| compound | space group | functional | result |
|---|---|---|---|
| TiAu₅ | #65 | CHGNet 0.3.0 (machine-learned potential) | cell volume 212.4 Å³; number of atoms in the cell 12 |
| Pb3ZrPtSe7 | I4mm | PBE | cell volume 691.9 Å³; number of formula units Z 2; volume per atom 28.83 Å³ |